First-principles data

Cd3Be3Se4Te2 in P3m1 by DFT (PBEsol) → unit cell volume 288.2 Å³, number of atoms in the cell 12, volume per atom 24.02 Å³